First-principles data

Calculations on ZnMn3O7 (zinc manganese oxide) (P6_3, no. 173) with r2SCAN (remark: the magnetic order is undecided) yield a net moment of 9.00 μB per formula unit. With r2SCAN, we obtain for Be7 Cr14 Ni8 O40 Sn2 (P1, no. 1) a net moment of 2.00 μB per formula unit. With r2SCAN, we obtain for NaMnVO4 (sodium manganese vanadium oxide) (Cmcm, no. 63) a net moment of 0.00 μB per formula unit. With r2SCAN, we obtain for Sr2LaIrO6 (strontium lanthanum iridium oxide) (C2/m, no. 12) a net moment of 0.00 μB per formula unit. Calculations on LiBeN (lithium beryllium nitride) (P2_1/c, no. 14) with r2SCAN yield a net moment of 0.00 μB per formula unit. Calculations on Ca2CuRuO6 (P21/c) with r2SCAN yield a net moment of 0.00 μB per formula unit. Calculations on Co1 O6 Si2 Zn1 (Pbca, no. 61) with r2SCAN+U yield a net moment of 0.00 μB per formula unit. With r2SCAN, we obtain for Pb3NiO4 (R-3c) (remark: another spin order may be lower) a net moment of 2.0 μB per formula unit. With r2SCAN, we obtain for Ga15BiAs16 (gallium bismuth arsenide) (I-43m, no. 217) a net moment of 0.00 μB per formula unit. Calculations on F1 H2 Na1 O7 S2 (P-1, no. 2) with r2SCAN+rVV10 yield a net moment of 0.00 μB per formula unit. Calculations on Mg1 O5 Te2 (Pbcn, no. 60) with r2SCANh yield a net moment of 0.00 μB per formula unit. Calculations on C14H8Mn2N12W (P-1, no. 2) with r2SCAN+rVV10 yield a net moment of 0.00 μB per formula unit. Calculations on BaZnGe3 (barium zinc germanide) (I4mm, no. 107) with r2SCAN yield a net moment of 0.00 μB per formula unit. Calculations on V3Mo2Re4N8 (P31m) with r2SCAN yield a net moment of 0.25 μB per formula unit. Calculations on copper(II) stannate (R-3, no. 148) with TPSS (remark: not the ground state) yield a net moment of 0.00 μB per formula unit. With PBEsol, we obtain for CaIr3B4 (calcium iridium boride) (P6_3/m, no. 176) a net moment of 0.00 μB per formula unit. With r2SCAN, we obtain for chalcopyrite zinc silicon diarsenide a net moment of 0.00 μB per formula unit. Calculations on Ca3PbS4 (calcium lead sulfide) (R-3m, no. 166) with HSE06 yield a net moment of 0.00 μB per formula unit. With HSEsol, we obtain for KCaBi intermetallic (F-43m, no. 216) a net moment of 0.00 μB per formula unit. With r2SCAN, we obtain for Sc6Co2H (scandium cobalt hydride) (P2_1/c, no. 14) a net moment of 0.00 μB per formula unit. With HSE06, we obtain for AuCrS2 (R-3m) (remark: not the ground state) a net moment of 3.0 μB per formula unit. With PBEsol, we obtain for CuCoCl3I (P1) (remark: another spin order may be lower) a net moment of 3.97 μB per formula unit. With PBEsol, we obtain for CrFe (Pmma) a net moment of 0.14 μB per formula unit. With r2SCAN, we obtain for F6 Mn4 O6 Zn3 (I-43m, no. 217) (remark: another spin order may be lower) a net moment of 16.00 μB per formula unit.